First-principles data

[r2SCAN] Rb2PaWO6 (Fm-3m): unit cell volume = 586.0 Å³, number of atoms in the cell = 40
[PBEsol] Ag2CuAsS4 (Fmm2): unit cell volume = 654.0 Å³, number of atoms in the cell = 32
[HSE06] sodium lanthanum oxide (NaLaO2) (I4_1/amd): unit cell volume = 262.6 Å³, number of atoms in the cell = 16, volume per atom = 16.41 Å³
[PET-MAD-S 1.6 (machine-learned potential)] Cd7ZnSe8 (P3m1): unit cell volume = 449.1 Å³, number of formula units Z = 1, volume per atom = 28.07 Å³